Calculated properties

Formula	Space group	Functional	Net moment per formula unit [μB]
TaTcSi	No. 189	DFT (r2SCAN)	0.00